Computed values

| Crystal | Space group | Case | Functional | Remark | Result |
|---|---|---|---|---|---|
| Co2Fe5 | No. 12 | - | r2SCAN | - | Fe 3d electron count per atom (filled states) 6.8; iron 3d band centre (filled states only, Fermi level at zero) -2.54 eV; Co 3d electron count per atom (filled states) 7.7; cobalt 3d band centre (filled states only, Fermi level at zero) -3.02 eV |
| FeNi2PdPt | P21/m | - | r2SCAN | - | computed energy gap 0.00 eV |
| Ti2KCsO12I2 | No. 5 | - | r2SCAN | - | volume per atom 16.6 Å3/atom |
| Al3NiNb3Si2 | No. 189 | - | r2SCAN | - | density of states at the Fermi level 0.19 per eV per atom |
| Ta5MnPb4LiS11 | No. 160 | - | r2SCAN+rVV10 | - | volume per atom 20.1 Å3/atom |
| Ga3PdRh2Sc3 | No. 189 | - | r2SCAN | - | unscreened free-carrier plasma energy ħω_p 3.72 eV; lowest principal unscreened plasma frequency 3.53 eV; energy of the lowest plasmon mode 12.42 eV; solar energy absorption of an opaque layer 41 %; daylight transmission at 10 nm thickness 25 %; width of the photon-energy range with hyperbolic dispersion 0.00 eV |
| Al2TeSe2 | No. 109 | - | r2SCAN+rVV10 and r2SCAN | - | Fröhlich α (electrons) 0.667; electron polaron binding energy 25 meV; electron polaron effective mass 0.46 m_0; effective longitudinal optical phonon frequency 37 meV |
| KSbPo2 | C2/c | 121Sb Mössbauer spectrum | r2SCAN+rVV10 | - | chemical isomer shift of antimony with respect to InSb -4.42 mm/s; Sb quadrupole interaction eQV_zz 5.43 mm/s; Sb-site Vzz -12.4 ×10²¹ V/m²; electric field gradient asymmetry η at the antimony nucleus 0.93 |
| Ru2Y5O12 | No. 12 | - | r2SCAN | - | elastic constant C44 61.2 GPa; elastic constant C55 79.4 GPa; elastic constant C66 64.7 GPa; elastic constant C15 9.5 GPa; elastic constant C25 0.6 GPa; elastic constant C35 -10.5 GPa |
| SnMnRu2 | No. 225 | - | r2SCAN | - | density 10.44 g cm⁻³; energy relative to the most stable decomposition products -96 meV atom⁻¹; cohesion energy 4.99 eV atom⁻¹; total DOS at the Fermi energy 0.61 per eV per atom |
| FrHBrCl | Pm | - | r2SCAN+rVV10 | - | volume per atom 37.0 Å3/atom |
| Bi2PbSe2S2 | No. 166 | - | r2SCAN+rVV10 | - | Se-site Vzz -3.19 ×10²¹ V/m²; electric field gradient asymmetry η at the selenium nucleus 0.00; S-site Vzz 1.61 ×10²¹ V/m²; electric field gradient asymmetry η at the sulfur nucleus 0.00; modulus of the sulfur nuclear quadrupole coupling e²Qq/h 2.71 MHz; position of the highest-frequency peak in the sulfur NQR spectrum 1.35 MHz |
| Ga5Mg7 | No. 12 | - | r2SCAN | - | ratio of absorption cross-section to particle volume for a small sphere suspended in water at wavelengths of 400 to 700 nm 5.1 μm²/μm³; ratio of absorption cross-section to particle volume for a small sphere suspended in water at wavelengths of 700 to 1350 nm 1.3 μm²/μm³ |
| HfRu4Zn2Ge | P4/mmm | - | r2SCAN | - | ε2 at 3 eV excluding the intraband (Drude) term 16; ε2 at 5 eV excluding the intraband (Drude) term 11 |
| Al2S2BrCl | Cm | - | HSE06 | - | computed energy gap 4.41 eV |
| K2PtS2(001) (Immm)/AgInSe2(110) (I-42d) interface | - | - | r2SCAN+rVV10 | - | W_sep 0.377 J m⁻²; d_min (film–substrate) 3.22 Å; interface dipole Δ -2.46 eV |
| In3Zn2Sr2 | No. 63 | - | r2SCAN | - | color coordinate L* 82; a* -2; b* -1; colour coordinate C* (CIELAB) 2 |
| InPt2Zr | No. 123 | - | RPA@r2SCAN | - | energy difference ΔE with respect to the Fm-3m ordered configuration 151.7 meV atom⁻¹ |
| Cu2Ag7 | No. 2 | (010)-oriented surface, 9.6 Å film | HSE06 | doubtful: it includes the strain energy of another functional's geometry | E_surf 1.01 J m⁻² |
| ZnMn2Se4 | Fd-3m | - | r2SCAN | - | wavelength of the dip in reflectivity 700 nm; reflectance at the dip minimum 19 % |
| Zn2Ag2Sc | No. 8 | - | r2SCAN | - | average Bader volume per Sc atom 11.5 Å3; average Bader volume per Ag atom 20.0 Å3; average Bader volume per Zn atom 15.9 Å3 |
| Ga3InBAs5 | No. 160 | - | PET-OMat-S (machine-learned potential) | - | frequency of the lowest Γ-point optical mode (negative values denote imaginary frequencies) 34.71 cm-1 |
| C7H7ClCuN | No. 14 | - | r2SCAN+rVV10 | - | electron effective mass me* at 5° from the (001) normal 6.9 m_0; electron effective mass along b 11 m_0; me* (5° from [100]) 14 m_0 |
| Ir2Mg2Ba | No. 139 | - | r2SCAN | metallic, and in good metals electrons carry most of the heat | B/G 2.12; vl 3.78 km/s; transverse wave speed cT 2.03 km/s; Debye velocity 2.27 km/s; Debye temperature 241 K; minimal lattice thermal conductivity (k_min) 0.55 W/mK |
| CaCsHF2 | No. 123 | - | OFR2 | - | computed widest band gap in the vicinity of the Fermi level 4.584 eV; computed E_LUMO − E_HOMO 4.584 eV |
| Cs2AgRuCl6 | Fm-3m | - | r2SCAN+rVV10 | - | average Bader volume per Cs atom 34.3 Å3; average Bader volume per Ag atom 18.0 Å3; average Bader volume per Ru atom 13.7 Å3; average Bader volume per Cl atom 26.8 Å3 |
| C20H14O2 | No. 2 | - | r2SCAN+rVV10 | - | conduction-band effective mass at 8° from [111] 1.2 m_0; conduction-band effective mass at 20° from [10−1] 2.7 m_0; me* at 23° from the (010) plane normal 5.3 m_0 |
| ScCsP2Se6 | No. 149 | (0001)-oriented surface, another cut | r2SCAN | perhaps lowered by a distortion | E_surf 0.39 J m⁻² |
| Ti3B2O | No. 71 | - | r2SCAN+D3(BJ)-ATM | - | volume per atom 10.7 Å3/atom |
| In5AgTi4 | No. 123 | - | r2SCAN | - | bulk modulus K 90 GPa |
| MnP2O6 | No. 15 | - | r2SCAN+U | - | net magnetic moment μ 0.28 μ_B/atom |
| Hf2CdN | Cmcm | - | PBEsol | - | frequency of the lowest Γ-point optical mode (negative values denote imaginary frequencies) 60.34 cm-1 |